[r²SCAN+rVV10 with HSE06 band edges] zinc(II) bromide (ZnBr2) (I41/acd, #142), copper interstitial defect: lattice relaxation energy for hole capture by the -1 charge state = 0.84 eV
[r²SCAN with HSE06 band edges] CdGa4P4S (R3m, #160), cobalt-on-gallium substitution, on the 3a site, fractional coordinates 0, 0, 0.2 (remark: further charges may be stable): lattice relaxation energy for hole capture by the -2 charge state = 0.21 eV, average phonon energy for hole capture in charge state -2 = 28 meV, Huang–Rhys factor (lower bound) for hole capture in the -2 charge state = 7.7